Formula	Space group	Case	Method	Remark	Result	observed
RuRh4Pt5	P4/mmm, No. 123	-	r²SCAN	-	spin polarization ratio at the Fermi level 6 %	-
KHgScBr6	P-31c, No. 163	-	r2SCAN+rVV10	-	number of 3p electrons per potassium atom in filled states 6.0; occupied K 3p band centre relative to the VBM -11.93 eV; number of 5d electrons per mercury atom in filled states 10; occupied Hg 5d band centre relative to the VBM -5.35 eV; number of 3d electrons per scandium atom in filled states 1.5; number of 4p electrons per bromine atom in filled states 5.5	-
Ni2RhZnC	P4/mmm, No. 123	-	r²SCAN	-	mean atomic volume 11.2 Å3/atom	-
Ba2ZnSi2O7(001) surface	C2/c, No. 15	terminated by O over Ba and SiO, from the bulk band edges	HSE06	-	E_vac − E_VBM 7.10 eV	-
CsLiRu2O8	C2/m, No. 12	-	r²SCAN	-	mean atomic volume 17.5 Å3/atom	-
Ca4Pd7Au6	Im-3m, No. 229	-	r²SCAN	-	mean atomic volume 19.0 Å3/atom	-
YCoCuSi2	I-4m2, No. 119	-	r²SCAN	-	principal EFG component Vzz at the Cu site -0.88 ×10²¹ V/m²; EFG asymmetry (Cu) 0.00; size of the Cu NMR quadrupolar coupling CQ 4.70 MHz; highest pure quadrupole resonance frequency of copper 2.35 MHz; principal EFG component Vzz at the Si site 1.39 ×10²¹ V/m²; EFG asymmetry (Si) 0.69	-
Zr2TaSe6	-	sheet	r2SCAN+SOC	-	D(E) averaged from about 0.4 eV below to about 0.4 eV above EF 0.387 states/eV per atom	-
In0.625Al0.375As0.5Sb0.5/GaSb on GaSb(110)	-	-	HSE06+SOC	-	conduction band offset (GaSb relative to In0.625Al0.375As0.5Sb0.5) 0.201 eV; valence band offset (In0.625Al0.375As0.5Sb0.5 relative to GaSb) -0.397 eV; theoretical Eg(In0.625Al0.375As0.5Sb0.5) 0.789 eV; theoretical Eg(GaSb) 0.593 eV	-
B8P3As4Sb	Pm, No. 6	-	evGW0@r2SCAN	-	theoretical band gap Eg 1.38 eV	-
PdPtB	Pmn2_1, No. 31	-	r²SCAN	-	reflectivity at 450 nm 46 %; reflectivity at 550 nm 50 %; reflectivity at 633 nm 48 %; reflectivity at 650 nm 48 %	-
Zr3Os3Si2B(10-10) surface	P-62m, No. 189	-	r²SCAN	-	work function Φ 4.12 eV	-
smithsonite (ZnCO3)	R-3c	-	revTPSS	-	lattice parameter a 4.675 Å; c lattice constant 15.031 Å	a = 4.66, c = 15.02 Å (smithsonite)
CsTe2O6	R-3m, No. 166	at 300 K	r²SCAN	-	phonon thermal conductivity in the a direction inside one 100 nm grain 2.1 W/mK; grain-interior phonon thermal conductivity parallel to b at 100 nm grain size 2.1 W/mK; intragrain lattice thermal conductivity along c for a grain size of 100 nm 1.9 W/mK	-
Li2In	Cmcm	-	r²SCAN	-	phonon energy at which the cumulative resistivity at 77 K reaches 50% of its total 7.5 meV	-
YAu3Al	P21/m	-	r²SCAN	-	density of states at the Fermi level 0.34 per eV per atom	-
Co3Pd2Fe3	P3m1, No. 156	-	HSE06	doubtful: it includes the strain energy of another functional's geometry	formation energy -0.06 eV/atom	-
CaRh6SbAs3	P-6m2	-	r²SCAN	-	orbital-resolved DOS at EF for Ca 3d (eV⁻¹ per Ca atom) 0.19; orbital-resolved DOS at EF for Rh 4d (eV⁻¹ per Rh atom) 0.62; orbital-resolved DOS at EF for Sb 5s (eV⁻¹ per Sb atom) 0.017; orbital-resolved DOS at EF for Sb 5p (eV⁻¹ per Sb atom) 0.18; orbital-resolved DOS at EF for As 4s (eV⁻¹ per As atom) 0.031; orbital-resolved DOS at EF for As 4p (eV⁻¹ per As atom) 0.31	-
Mg5ZrAg6	Immm	-	r²SCAN	-	orbital-resolved DOS at EF for Zr 4d (eV⁻¹ per Zr atom) 1.96; orbital-resolved DOS at EF for Ag 4d (eV⁻¹ per Ag atom) 0.046	-
VSF3	P2_1/c, No. 14	-	r2SCAN+U	-	hull distance 275 meV per atom; volumetric mass density 3.15 g/cc	-
CaBiO3(001) surface	P2_1/c, No. 14	-	r2SCAN+rVV10	may be polar	γ_surf 1.02 J/m^2	-
Li2PaWO6	P-1, No. 2	-	r²SCAN	-	bulk modulus B 133 GPa	-
NaSbSe2	C2/c, No. 15	-	r²SCAN	-	r2SCAN band gap before spin-orbit correction 0.59 eV	NaSbSe2 (Fm-3m): band gap 1.3 eV (298 K, approximate)
MgNb2Ir2	P4/mbm, No. 127	tantalum-on-niobium substitution, 1 in 12	PET-OMat-S (machine-learned potential)	-	substitution energy E_sub -0.15 eV	-
Hg3CdTe4	P-43m	-	r²SCAN	-	lowest zone-centre optic mode frequency (negative when imaginary) 14.95 cm^-1; isotropic average of the lattice thermal conductivity tensor at room temperature 0.882 W/mK	-
Ba3Ga(BO3)3	R-3, No. 148	at 600 K	r²SCAN	-	frequency at which the normalised accumulated lattice thermal conductivity for 100 nm crystallites reaches 50% 51 cm^-1; frequency at which the normalised accumulated lattice thermal conductivity for 100 nm crystallites reaches 90% 152 cm^-1	-
monolayer SnS on Mo(110)	-	-	r2SCAN+rVV10	the sheet didn't stay whole	unrelaxed separation energy per unit area 4.405 J/m^2; contact work function 4.746 eV; vacuum level (VL) shift due to the added sheet -0.392 eV	-
Y3O3S	R-3, No. 148	at 300 K	r²SCAN	-	phononic part of the thermal conductivity 12 W/mK; lattice contribution to thermal conductivity in the isotopically pure limit 12 W/mK; lattice thermal conductivity κL for 100 nm grains 6.8 W/mK; lattice thermal diffusivity 6.0 mm²/s; isochoric volumetric heat capacity 2.01 MJ/(m³ K); heat-capacity-weighted anharmonic phonon linewidth as a percentage of frequency 1.2	-
Y3RuGe2	Pnma	-	PBEsol	-	formation energy -0.77 eV/atom	-
Bi2MgSnSeS4	P3m1, No. 156	-	r²SCAN	-	formation energy -0.66 eV/atom	-
film of Mo3Ge on Si(110)	-	-	r²SCAN	-	interfacial energy σ 1.11 J/m^2	-
Sr2CuAu3Al4	P-4m2	-	r²SCAN	-	avg. Bader charge (Sr) 1.40 e; avg. Bader charge (Cu) -0.95 e; avg. Bader charge (Au) -2.53 e; avg. Bader charge (Al) 1.43 e	-